Calculated properties

stannite-type Cu₂FeSnSe₄ / DFT-LDA / unit cell volume (16 atoms) 351.4 Å³
Rb₂MgSiS₄ (I4̄2m, No. 121) / HSE06 hybrid DFT / unit cell volume 414.5 Å³ / number of atoms in the cell 16
V₄MoWO₁₆ (C2, No. 5) / r2SCAN meta-GGA / unit-cell volume 568.7 Å³ / number of atoms in the cell 44
K₂TaBr₆ (Fm3̄m, No. 225) / PET-MAD-S 1.6 (machine-learned potential) / volume of the conventional unit cell 1143 Å³ / number of atoms in the cell 36
C12H8BrFO (Cc) / r²SCAN+rVV10 / volume of the unit cell 984.4 Å³ / number of atoms in the cell 92 / volume per atom 10.70 Å³
Co₃Al (P6̄m2, No. 187) / DFT (PBEsol) / cell volume (4 atoms) 44.35 Å³
MoRe₃Os₄ (P6̄m2, No. 187) / r2SCAN meta-GGA / unit cell volume (8 atoms) 115.5 Å³ / volume per atom 14.44 Å³
TaMoS2Se2 (P-6m2) / PBE+D3(BJ) / conventional cell volume (6 atoms) 115.3 Å³ / volume per atom 19.21 Å³
PtSnI6 (R3) / DFT (PBE) / unit cell volume (hexagonal axes) 1038 Å³ / number of formula units Z 3
YPdAl₂ (Cmcm, No. 63) / DFT (PBEsol) / volume of the conventional unit cell 297.2 Å³ / number of atoms in the cell 16
Zr₄CN₂O (P2/m, No. 10) / DFT-LDA / cell volume V 94.90 Å³ / number of formula units Z 1
tetragonal CsAuBr₃ perovskite (I4/mmm, No. 139) / DFT (PBEsol) / volume of the conventional unit cell 661.7 Å³ / number of formula units Z 4
CsScCdS₃ (Cmcm, No. 63) / PET-OMat-S (machine-learned potential) / volume of the conventional unit cell (Z = 4) 662.5 Å³
La2CoNi2 (Cmce) / DFT (PBE) / unit-cell volume 380.0 Å³ / number of formula units Z 4
TiMo₈ (I4/mmm, No. 139) / EAM (force field) / volume of the unit cell (Z = 2) 284.0 Å³ / volume per atom 15.78 Å³
Ni₂PdSi₄ (R3̄m, No. 166) / r2SCAN meta-GGA / conventional cell volume (hexagonal axes, 21 atoms) 284.8 Å³
BaSrZrTiO₆ (F4̄3m, No. 216) / rigid-ion Morse (force field) / unit cell volume 537.5 Å³ / number of formula units Z 4
BaSn₂O₃ (C2/c, No. 15) / DFT (PBEsol) / unit cell volume 486.9 Å³ / number of formula units Z 4 / volume per atom 20.29 Å³
SrUAu₆Si₂ (P4mm, No. 99) / DFT (PBE) / unit cell volume (Z = 1) 212.5 Å³ / volume per atom 21.25 Å³
Au₄GeSb₃ (Pm3̄m, No. 221) / HSE06 hybrid DFT / cell volume 178.2 Å³ / number of atoms in the cell 8 / volume per atom 22.28 Å³
NiGeP (P21/c) / r2SCAN meta-GGA / unit cell volume 172.9 Å³ / number of formula units Z 4
In₃Ga₂Sb₅ (R3m, No. 160) / r2SCAN meta-GGA / conventional cell volume (hexagonal axes) 980.5 Å³ / number of formula units Z 3 / volume per atom 32.68 Å³
NbP (I4₁md, No. 109) / r2SCAN meta-GGA / cell volume V 127.7 Å³ / number of atoms in the cell 8
CoMnNiS₄ (Imma, No. 74) / DFT (PBE) / unit cell volume 425.9 Å³ / number of formula units Z 4
MgHf₂O₅ (Cmcm, No. 63) / SevenNet-0 (machine-learned potential) / unit cell volume (Z = 4) 432.1 Å³
WAl4 (I4/m) / HSE12s / conventional cell volume (Z = 2) 151.1 Å³ / volume per atom 15.11 Å³
Cr₄Ta₄Si₇ (I4/mmm, No. 139) / DFT (PBE) / unit cell volume 827.4 Å³ / number of formula units Z 4
CrF₃ (R3̄c, No. 167) / r²SCAN+rVV10 / unit cell volume (hexagonal axes) 270.7 Å³ / number of formula units Z 6
GdSeBr (Pmmn, No. 59) / r²SCAN+rVV10 / volume of the unit cell 188.0 Å³ / number of formula units Z 2
YGaP₂ (P3m1, No. 156) / DFT (PBE) / cell volume V 105.2 Å³ / number of formula units Z 1
RuNO2F6 (Cmmm) / optPBE-vdW / unit cell volume (20 atoms) 265.4 Å³ / volume per atom 13.27 Å³
VTaC₂ (R3̄m, No. 166) / DFT (PBE) / cell volume (hexagonal axes) 122.4 Å³ / number of atoms in the cell 12